Calculated properties

Crystal & Symmetry & Method & Onset energy of fast electron-initiated impact ionization (G0W0) [eV] & Computed G₀W₀ bandgap Eg entering the impact ionisation rates [eV] & G0W0 onset of fast hole-initiated impact ionisation [eV] & G0W0 quasiparticle lifetime of electrons 15 eV above the conduction band minimum [fs] \\
\hline
Mg4HfN4 & I-4 & G₀W₀@r2SCAN & 6.6 & 2.40 & 12.2 & 0.71 \\